Computed values

| Compound | Symmetry | Method | Unit cell volume [Å³] | Number of atoms in the cell | Volume per atom [Å³] |
|---|---|---|---|---|---|
| trigonal O$_6$OsSr$_2$ | No. 147 | SevenNet-l3i5+D3(BJ) (machine-learned potential) | 116.9 | 9 | 12.99 |